DFT results

Task: estimate the r²SCAN+U+rVV10 result for tetragonal copper ruthenium oxide CuRuO4 (space group I41/a).
Answer: DOS(E_F) 0.33 per eV per atom

Q: What does r²SCAN give for tetragonal Fe-Pd-Cu compound FePd2Cu (space group I4/mmm)?
A: The elastic constant C11 is 246 GPa, the elastic constant C12 is 130 GPa, the elastic constant C13 is 163 GPa, the elastic constant C33 is 220 GPa, the elastic constant C44 is 105 GPa and the elastic constant C66 is 90.7 GPa.

Q: What does HSE give for orthorhombic Ti-Nb-Ga-Al compound TiNbGaAl (space group Pmmm)?
A: The Fermi-surface average of v_F is 6.476 10⁵ m/s, the shear modulus (VRH average) is 73.58 GPa, the VRH Young's modulus is 188.5 GPa, the Voigt-Reuss-Hill Poisson ratio ν_VRH is 0.281, the polycrystalline longitudinal elastic wave velocity v_l is 6.259 km/s and the transverse elastic wave velocity in the polycrystal is 3.454 km/s.

Task: estimate the r²SCAN with HSE06 band edges result for a ScSi contact to Si (001), with segregated In (remark: this method failed its lab check).
Answer: electron barrier height 0.42 eV and hole barrier height 0.69 eV

Q: What does r²SCAN give for cubic Zn-Ir-Ga compound ZnIr2Ga (space group Fm-3m)?
A: The frequency of the lowest Γ-point optical mode (negative values denote imaginary frequencies) is 142.5 1/cm.

Q: What does r²SCAN+U give for monoclinic TiAmMnCaO6 (space group Pc)?
A: The minimum manganese–oxygen bond distance d_min is 1.89 Å, the minimum titanium–oxygen bond distance d_min is 1.92 Å, the minimum americium–oxygen bond distance d_min is 2.31 Å and the minimum calcium–oxygen bond distance d_min is 2.34 Å.

Q: What does r²SCAN give for tetragonal Pt-Zn-Ga compound Pt12ZnGa3 (space group P4/mmm)?
A: The density of states at the Fermi level with spin-orbit coupling is 0.74 per eV per atom.

Task: estimate the r²SCAN result for orthorhombic cadmium titanium oxide CdTi2O5 (space group Cmcm).
Answer: V/N 14.6 Å3/atom

Q: What does r²SCAN give for tetragonal Co-Ag-Zn compound CoAg2Zn5 (space group I4/mmm)?
A: The main component V_zz of the EFG tensor at Co is 2.16 ×10²¹ V/m², the asymmetry parameter η of the Co EFG tensor is 0.05, the size of the Co NMR quadrupolar coupling C_Q is 22.0 MHz, the highest NQR transition frequency for Co is 4.71 MHz, the main component V_zz of the EFG tensor at Ag is 1.82 ×10²¹ V/m² and the asymmetry parameter η of the Ag EFG tensor is 0.07.

Task: estimate the MACE-MPA-0 (machine-learned potential) result for tetragonal barium gallium aluminum selenide BaGaAlSe4 (space group P4/nbm) ((001) plane strained biaxially by +1.5%).
Answer: frequency of the lowest Γ-point optical mode (negative values denote imaginary frequencies) 35.01 1/cm

Task: estimate the HSE06+D3(BJ) result for HfSe2 (space group Pa-3).
Answer: calculated VBM–CBM gap 0.55 eV
As measured, HfSe2 (phase not stated) has a band gap of 1.13 eV (single crystal, 298 K, indirect, E perpendicular to c, optical transmission).

Q: What does SCAN give for monoclinic cesium lead zinc sulfide Cs2PbZn2S4 (space group C2/m) ((001) plane strained biaxially by +0.8%)?
A: The hole effective mass m_h* harmonically averaged over directions is 1.212 m_e.